{"formula": "tin(IV) iodate (Sn(IO3)4)", "sg": "P-1", "xc": "r2SCAN+rVV10", "isochoric heat capacity (50 K) [J/(mol K)]": 80, "isochoric heat capacity (100 K) [J/(mol K)]": 165, "isochoric heat capacity (200 K) [J/(mol K)]": 269, "isochoric heat capacity (298 K) [J/(mol K)]": 325, "isochoric heat capacity (600 K) [J/(mol K)]": 391, "isochoric heat capacity (1000 K) [J/(mol K)]": 411}